Compound	Symmetry	Theory	Magnetic moment [μB per atom]
Ti5AlSb2	I4/mcm, tetragonal	r2SCAN	0.00
BaMn2AsO6	Cm, monoclinic	r2SCAN	0.00
Rb2FeO4	Pnma, orthorhombic	r2SCAN+U	0.00
CaPbF6	R-3	r2SCAN+rVV10	0.00
Mg3Ni2Al2O8	C2/m, monoclinic	r2SCAN+U	0.00
I	I4/mmm, tetragonal	r2SCAN+D3	0.00
cinnabar (HgS)	P3121	r2SCAN+rVV10	0.00
NbICl3	Imm2	r2SCAN+rVV10	0.00